## FO5SeSrV (#61), Ni on the vanadium site
r2SCAN with HSE06 band edges results
remark: further charges may be stable
luminescence band width at 300 K for capture of an electron by the defect with charge +1: 0.63 eV

## PbTi3O7 (lead titanium oxide) (#11), O self-interstitial
r2SCAN with HSE06 band edges results
remark: further charges may be stable
luminescence band width at 300 K for capture of an electron by the defect with charge 0: 0.61 eV